Simulation summary

| Compound | Space group | System | Theory | DMFT band gap in the paramagnetic phase [eV] | Largest screened local moment along one axis from paramagnetic DMFT [μ_B] | Maximum root-mean-square z component of the instantaneous local moment in DMFT [μ_B] |
|---|---|---|---|---|---|---|
| FeSi2O6 | C2/c | double counting: following, bands: pbesol, kelvin: 600 | PBEsol+DMFT at 600 K, paramagnetic | 1.1 | 3.85 | 3.96 |